Simulation summary

- Sc₂ZnSe (Cmcm): r²SCAN bulk modulus 84 GPa
- Al₄PAs₂Sb (I4̄2m): PET-OMat-S (machine-learned potential) bulk modulus 65 GPa
- 3R-MoSeS (R3m): r2SCAN+rVV10 bulk modulus 54 GPa
- CmSCl (P2₁/c): r2SCAN+rVV10 bulk modulus 48 GPa
- Zr₂FePtBi₂ (I4̄2d): r²SCAN bulk modulus 131 GPa
- TiS (P6̄m2): r²SCAN bulk modulus 149 GPa
- TaCu₃ (P6̄m2): HSE bulk modulus 132 GPa
- LaCoInGaBi (Pmmm), 1 + 1 superlattice: HSE bulk modulus 70 GPa